Simulation summary

1. B2NP (space group P-4m2): PBEsol (remark: doubtful) average ε∞ 8.393, zero-frequency electronic refractive index (directional average) 2.897
2. TiSiC2 (space group P3m1): PBEsol (remark: doubtful) average ε∞ 14.01, zero-frequency electronic refractive index (directional average) 3.743
3. TiNiSi (space group F-43m): PBEsol (remark: doubtful) average ε∞ 21.30, directionally averaged lattice thermal conductivity κL at room temperature 36.75 W/m-K, isotopically pure lattice thermal conductivity κ_pure at room temperature, averaged over x, y and z 42.05 W/m-K, zero-frequency electronic refractive index (directional average) 4.615
4. t-HfO2: PBE average ε∞ 5.024 [lab value: HfO2 (phase not stated): electronic permittivity 4 (refractive index squared)]
5. rutile (TiO2), uniaxial strain ε = +1% along [100]: PBEsol average ε∞ 7.951, zero-frequency electronic refractive index (directional average) 2.820 [lab value: unstrained TiO2 (rutile, P42/mnm): electronic permittivity 7 (single crystal, direction not clearly stated), refractive index 2.58 (single crystal, at 633 nm)]
6. sodium magnesium zinc arsenide (Na4Mg3ZnAs4) (space group I-42m): PBEsol (remark: doubtful) average ε∞ 9.114, zero-frequency electronic refractive index (directional average) 3.019
7. MgCdSTe (space group R3m), +3% biaxial (10-10) strain at constant perpendicular cell length: PBE (remark: doubtful) average ε∞ 6.489, zero-frequency electronic refractive index (directional average) 2.547
8. KH (space group Fm-3m): PBE average ε∞ 2.724, zero-frequency electronic refractive index (directional average) 1.650, birefringence Δn (ne − no) 0.000 [lab value: refractive index 1.453 (cubic, at 589 nm)]
9. Al4Sb3As (space group P-43m): PBEsol (remark: doubtful) average ε∞ 11.78, zero-frequency electronic refractive index (directional average) 3.432
10. silver aluminum oxide (AgAlO2) (space group P63/mmc): PBE average ε∞ 5.836, zero-frequency electronic refractive index (directional average) 2.416, birefringence Δn (ne − no) -0.157
11. Na4Br3F (space group Pm-3m): PBE average ε∞ 2.590, zero-frequency electronic refractive index (directional average) 1.609, birefringence Δn (ne − no) 0.000
12. cadmium zinc sulfide (Cd5ZnS6) (space group P3m1), (0001) in-plane biaxial strain of +0.5%: PBEsol (remark: doubtful) average ε∞ 6.252, zero-frequency electronic refractive index (directional average) 2.500